Calculated properties

Boltzmann equation in r2SCAN predicts that monoclinic Ca2LaFe2GaO8 in Pm, #6 (remark: without scattering by spins) has an anisotropy factor κ_lat(max)/κ_lat(min) at room temperature from the BTE with the r2SCAN meta-GGA of 1.48, a lowest directional κL at room temperature (r2SCAN, phonon BTE) of 2.42 W/m-K and an average κL (r2SCAN, 300 K) of 3.14 W/m-K.
Boltzmann equation in r2SCAN predicts that NiTeO4 in P21/c (remark: without scattering by spins) has an anisotropy factor κ_lat(max)/κ_lat(min) at room temperature from the BTE with the r2SCAN meta-GGA of 1.62, a lowest directional κL at room temperature (r2SCAN, phonon BTE) of 15.61 W/m-K and an average κL (r2SCAN, 300 K) of 19.04 W/m-K.
Boltzmann equation in r2SCAN predicts that triclinic CaGd4O7 in P-1, #2 (remark: without scattering by spins) has an anisotropy factor κ_lat(max)/κ_lat(min) at room temperature from the BTE with the r2SCAN meta-GGA of 1.44, a κ_lat along the lowest-conductivity axis (T = 300 K, r²SCAN) of 2.25 W/m-K and an average lattice thermal conductivity at room temperature from the Boltzmann transport equation with r2SCAN of 2.70 W/m-K.
Boltzmann equation in r2SCAN predicts that orthorhombic Cs2MnTe2 in Ibam, #72 (remark: without scattering by spins) has an anisotropy factor κ_lat(max)/κ_lat(min) at room temperature from the BTE with the r2SCAN meta-GGA of 2.55, a lowest directional κL at room temperature (r2SCAN, phonon BTE) of 0.40 W/m-K and an average κL (r2SCAN, 300 K) of 0.636 W/m-K.
Boltzmann equation in r2SCAN gives chalcopyrite BeSiAs2 an anisotropy factor κ_lat(max)/κ_lat(min) at room temperature from the BTE with the r2SCAN meta-GGA of 1.01, a lowest directional κL at room temperature (r2SCAN, phonon BTE) of 123.64 W/m-K, a r2SCAN average phonon linewidth-to-frequency ratio at room temperature of 0.2 % and an average lattice thermal conductivity at room temperature from the Boltzmann transport equation with r2SCAN of 124.00 W/m-K.
Boltzmann equation in r2SCAN predicts that orthorhombic Al5RhTe3O18 in Cmm2, #35 (temperature: 300) has an anisotropy factor κ_lat(max)/κ_lat(min) at room temperature from the BTE with the r2SCAN meta-GGA of 1.18 and a ⟨Γ/ω⟩ (phonon BTE, r2SCAN, 300 K) of 0.65 %.
Boltzmann equation in r2SCAN predicts that monoclinic Mg2ZnS3 in Cc, #9 has an anisotropy factor κ_lat(max)/κ_lat(min) at room temperature from the BTE with the r2SCAN meta-GGA of 1.20, a lowest directional κL at room temperature (r2SCAN, phonon BTE) of 11.67 W/m-K, a ⟨Γ/ω⟩ (phonon BTE, r2SCAN, 300 K) of 0.87 % and an average κL (r2SCAN, 300 K) of 12.9 W/m-K.